First-principles data

| formula | symmetry | system | theory | remark | result | observed |
|---|---|---|---|---|---|---|
| Sr2BiSbO6 | C2/m | - | r2SCAN | - | computed band gap E_g 2.6 eV | - |
| C₂H₈FN₄O₄P | #9 | -0.5% uniaxial strain parallel to [001] | SOGGA | - | computed band gap E_g 5.1 eV | - |
| Rb₄HgCl₆ | #167 | - | r2SCAN+rVV10 | - | energy above the ground-state hull 0.0 meV per atom; atomization energy per atom 3.01 eV per atom; crystal density 3.67 g/cm^3; heat of formation with spin-orbit effects included -1.924 eV per atom | - |
| AlSiTe | #166 | shear strain of +3% between the [1-100] and [0001] directions | r2SCAN+rVV10 | - | average nearest-neighbour interatomic distance 2.496 angstrom; shortest Te–X distance (X in the first shell) 2.642 angstrom; longest Te bond length in the first coordination shell 2.648 angstrom | - |
| Ta₈Sb | #139 | - | PET-OMat-S (machine-learned potential) | - | lowest optical phonon frequency at Γ (imaginary shown as negative) 56.48 cm^-1 | - |
| Ag2Ge2Sb2Se5S | Pc | - | r2SCAN | - | formation energy from the elements -0.2 eV per atom | - |
| Cs2CaH2F2 | I4/mmm | - | optB88-vdW | - | harmonic average of the effective mass of holes over crystal directions 1.323 m₀; Hill-averaged shear modulus G_H 14.09 GPa; VRH Young's modulus 36.02 GPa; elastic stiffness coefficient c11 67.37 GPa; elastic stiffness coefficient c12 16.52 GPa | - |
| Ti₃Ir₂Si₃ | #63 | - | r2SCAN | - | absorptive part ε_2 of the interband dielectric function averaged from 800 to 2500 nm 27 | - |
| CaLuCuTe₃ | #11 | - | r2SCAN+rVV10 | - | barycentre of the filled part of the Te 5s band referenced to the valence band edge E_v -11.31 eV; Te 5p PDOS per atom integrated over occupied states 4.8; barycentre of the filled part of the Te 5p band referenced to the valence band edge E_v -2.87 eV | - |
| MnScCr₂Se₆ | #146 | - | r2SCAN | - | stiffness coefficient c15 7.5 GPa | - |
| Ti2FePd9 | P4/mmm | +3% shear strain between [001] and [100] | HSE12s | - | computed band gap E_g 0.0 eV | - |
| BaNdGaO₄ | #19 | for T = 600 K | r2SCAN | - | 50% thermal conductivity accumulation frequency 45 cm^-1; 90% thermal conductivity accumulation frequency 151 cm^-1 | - |
| Mg₁₄ZnAlO₁₆ | #47 | - | r2SCAN | - | mean atomic volume 9 A^3/atom | - |
| Ba2PbSnSe3S | Pm | on the lattice of Ba2CaSnSe3S | HSE06 | - | computed band gap E_g 1.9 eV | - |
| NdS(100) (Fm-3m) on top of TiO₂(100) (P4₂/mnm) | - | - | r2SCAN+rVV10 | this method failed a lab check: work of separation | work of separation W_sep 1.24 J m⁻² | - |
| HgP₂ | #33 | Se_P, position 4a, x/a = 0.01, y/b = 0.73, z/c = 0.15 | HSE06 | - | transition level (+/−) above E_v 1.49 eV; transition level (+/−) below E_c 0.43 eV | - |
| urusovite CuAlO(AsO₄) | - | - | r2SCAN | - | total magnetic moment per atom 0.0 μB/atom | - |
| Na3CrV2Se6 | C2/m | - | r2SCAN | - | Cr 3d PDOS per atom integrated over occupied states 4.7; barycentre of the filled part of the Cr 3d band referenced to the valence band edge E_v -2.29 eV; V 3d PDOS per atom integrated over occupied states 3.6; barycentre of the filled part of the V 3d band referenced to the valence band edge E_v -1.71 eV; Se 4p PDOS per atom integrated over occupied states 4.9; barycentre of the filled part of the Se 4p band referenced to the valence band edge E_v -2.83 eV | - |
| Cs₂RuBr₆ | #139 | - | r2SCAN+rVV10 | - | electron band mass 17.00 m₀ | - |
| stannite Cu2HgGeS4 | I-42m | S vacancy, in the growth that favours it most | r2SCAN with HSE06 band edges | - | formation energy with the Fermi level at midgap 1.03 eV | - |
| HfOs on Si(111) | - | - | r2SCAN | - | interfacial energy 0.99 J m⁻² | - |
| Th3Te | Pbcm | - | PBEsol | - | incompressibility 64 GPa | - |
| BaPbSn | #62 | - | r2SCAN+rVV10 | - | crystal density 6.98 g/cm^3; energy relative to competing phases 35 meV per atom; atomization energy per atom 3.58 eV per atom | - |
| CsC₂O₂ | #12 | - | HLE16 | - | computed band gap E_g 3.1 eV | - |
| orthorhombic diantimony triselenide | #62 | - | HSE06+D3 | - | computed band gap E_g 1.4 eV | band gap = 1.2 eV (orthorhombic) |
| Na₂CmF₆ | #147 | - | r2SCAN | - | mean atomic volume 12 A^3/atom | - |
| Mg₂Pd₂Si | #15 | - | r2SCAN | - | stiffness coefficient c11 170 GPa; stiffness coefficient c12 72.8 GPa; stiffness coefficient c13 72.7 GPa; stiffness coefficient c22 118 GPa; stiffness coefficient c23 76.6 GPa; stiffness coefficient c33 96.1 GPa | - |
| NbPt3Zn2 | P4/mmm | - | r2SCAN | - | stiffness coefficient c11 359 GPa; stiffness coefficient c12 107 GPa; stiffness coefficient c13 174 GPa; stiffness coefficient c33 262 GPa; stiffness coefficient c44 106 GPa; stiffness coefficient c66 66.7 GPa | - |
| Ta₄VWMn₂ | #123 | superlattice with a 2 + 2 repeat | r2SCAN | - | crystal density 14.52 g/cm^3; average nearest-neighbour interatomic distance 2.689 angstrom; a-axis length 3.113 angstrom; unit-cell parameter c 25.22 angstrom; average distance between W and its 8 nearest neighbours 2.763 angstrom; average distance between V and its 8 nearest neighbours 2.729 angstrom | - |
| YScRu₄ | #216 | - | r2SCAN | - | Y-4d N(E_F) per eV per Y atom 0.23; Sc-3d N(E_F) per eV per Sc atom 0.27; Ru-4d N(E_F) per eV per Ru atom 1.06 | - |
| Li₂CoO₃ | #12 | - | r2SCAN+U | - | incompressibility 131 GPa | - |
| RhAu₂Zn | #123 | - | r2SCAN | - | L* 77; CIE 1976 a* coordinate 1; CIELAB yellow-blue coordinate b* 0.00; CIELAB chroma C* 1 | - |